Computed values

Crystal & Space group & Case & Method & Repulsion U in the frontier d bands by constrained RPA [eV] & Hund's coupling J in the frontier d bands by constrained RPA [eV] & Ratio U/W of the frontier d bands by constrained RPA & Ratio of the cost of moving an electron between two ions to its orbitals' spread by hopping \\
\hline
BaRuTeO6 & P312 & bands: r2scan & constrained RPA (on r2SCAN's bands without spin) & 3.1 & 0.28 & 2.52 & 3.35 \\